Simulation summary

Q: What does DFT (r2SCAN) give for CrSeS (space group C2/m)?
A: The cell volume V is 235.9 Å³ and the number of formula units Z is 4.

Task: estimate the r2SCAN+rVV10 result for Ga3AlIn2As4Sb2 (space group P1).
Answer: volume of the unit cell (12 atoms) 314.8 Å³

Task: estimate the DFT (r2SCAN) result for InZnAu6Sc8 (space group C2/m).
Answer: unit cell volume 630.5 Å³ and number of formula units Z 2

Task: estimate the DFT (PBE) result for VNbAsP (space group Imm2).
Answer: cell volume 125.3 Å³ and number of formula units Z 2

Task: estimate the DFT (r2SCAN) result for Hg3Te2Cl2 (space group I2_13).
Answer: volume of the unit cell (Z = 4) 846.2 Å³

Task: estimate the DFT-LDA result for ZrSiTe (space group P4/nmm) (remark: doubtful: it relaxed to a cell whose proportions differ from the given one's by over 8%).
Answer: cell volume V 124.7 Å³ and number of atoms in the cell 6

Q: What does MACE-MPA-0 (machine-learned potential) give for Sc2GeO5 (space group C2/c)?
A: The conventional cell volume (96 atoms) is 1251 Å³.

Q: What does DFT (r2SCAN) give for In2AuLiTe4 (space group I-4)?
A: The cell volume V (Z = 2) is 532.0 Å³ and the volume per atom is 33.25 Å³.

Task: estimate the HSEsol result for RuNbAs (space group F-43m).
Answer: unit-cell volume 201.6 Å³ and number of atoms in the cell 12

Q: What does DFT (r2SCAN) give for AlSc4Ge7 (space group I-4m2)?
A: The cell volume (Z = 2) is 439.9 Å³.

Q: What does hybrid DFT (HSE06) give for Ge5SSeTe3 (space group Cm)?
A: The conventional cell volume (20 atoms) is 509.1 Å³.

Q: What does DFT (r2SCAN) give for Cu2Ca (space group P6_3/mmc)?
A: The unit cell volume is 205.8 Å³ and the number of atoms in the cell is 12.

Task: estimate the DFT (r2SCAN) result for Au3V8Li2H7 (space group I-4m2).
Answer: unit cell volume (Z = 2) 417.6 Å³

Q: What does DFT (r2SCAN) give for Ru6WNbSi4 (space group I4/mmm)?
A: The unit cell volume (Z = 2) is 318.1 Å³ and the volume per atom is 13.26 Å³.

Q: What does DFT (r2SCAN) give for AcBaLiO3 (space group Cmcm)?
A: The unit cell volume (24 atoms) is 420.0 Å³.

Task: estimate the DFT (r2SCAN) result for huttonite (ThSiO4).
Answer: unit cell volume (Z = 4) 298.3 Å³